{"compound": "monoclinic Ba₃BiAs", "space_group": "P2₁/c", "method": "r2SCAN+rVV10", "shear modulus [GPa]": 12.1, "Young's modulus [GPa]": 31.3, "Poisson ratio": 0.29, "density [g/cm³]": 5.57, "hydrostatic bulk modulus [GPa]": 22.6, "universal anisotropy index": 2.5}
{"compound": "tetragonal Ti₅Te₄", "space_group": "I4/m", "method": "r2SCAN+rVV10", "shear modulus [GPa]": 30, "Young's modulus [GPa]": 70}
{"compound": "orthorhombic Sc₂AgGa₃", "space_group": "Pmm2", "method": "r2SCAN", "shear modulus [GPa]": 56.1, "Young's modulus [GPa]": 140, "Poisson ratio": 0.25, "density [g/cm³]": 6.26, "hydrostatic bulk modulus [GPa]": 89.6}
{"compound": "monoclinic V₆Rh₂₈Cd₇Zn₁₈Si", "space_group": "Cm", "method": "r2SCAN", "shear modulus [GPa]": 59, "Young's modulus [GPa]": 157}
{"compound": "rhombohedral Fe₅Ga₂Si", "space_group": "R3̄m", "method": "PBEsol", "shear modulus [GPa]": 105, "Young's modulus [GPa]": 268}
{"compound": "Sc5TaCo6", "space_group": "Immm", "method": "r2SCAN", "shear modulus [GPa]": 75.4, "Young's modulus [GPa]": 187, "Poisson ratio": 0.24, "density [g/cm³]": 6.89, "hydrostatic bulk modulus [GPa]": 120, "universal anisotropy index": 0.03}
{"compound": "monoclinic SrPb₂Br₆·5H₂O", "space_group": "C2/c", "method": "r2SCAN", "shear modulus [GPa]": 9.8, "Young's modulus [GPa]": 25.7, "Poisson ratio": 0.31, "density [g/cm³]": 4.45, "hydrostatic bulk modulus [GPa]": 21.8, "universal anisotropy index": 0.43}
{"compound": "trigonal Sc₂In₄O₉", "space_group": "P3̄c1", "method": "r2SCAN", "shear modulus [GPa]": 72.5, "Young's modulus [GPa]": 192, "Poisson ratio": 0.32, "density [g/cm³]": 6.18, "hydrostatic bulk modulus [GPa]": 179, "universal anisotropy index": 0.10}
{"compound": "tetragonal Pd₂SbO₆", "space_group": "P4₂/mnm", "method": "r2SCAN", "shear modulus [GPa]": 77.5, "Young's modulus [GPa]": 207, "Poisson ratio": 0.34, "density [g/cm³]": 7.07, "hydrostatic bulk modulus [GPa]": 206, "universal anisotropy index": 2.6}
{"compound": "orthorhombic LaNiAl₃", "space_group": "Pnma", "method": "r2SCAN", "shear modulus [GPa]": 55.7, "Young's modulus [GPa]": 137, "Poisson ratio": 0.23, "density [g/cm³]": 4.94, "hydrostatic bulk modulus [GPa]": 83.2, "universal anisotropy index": 0.24}
{"compound": "monoclinic Sr₂PdSi₂", "space_group": "C2/m", "method": "r2SCAN", "shear modulus [GPa]": 26.1, "Young's modulus [GPa]": 67.4, "Poisson ratio": 0.29, "density [g/cm³]": 4.47, "hydrostatic bulk modulus [GPa]": 52.5, "universal anisotropy index": 0.37}
{"compound": "hexagonal Yb₃Si₅", "space_group": "P6̄2m", "method": "r2SCAN", "shear modulus [GPa]": 51.4, "Young's modulus [GPa]": 114, "Poisson ratio": 0.11, "density [g/cm³]": 6.93, "hydrostatic bulk modulus [GPa]": 43.2, "universal anisotropy index": 1.2}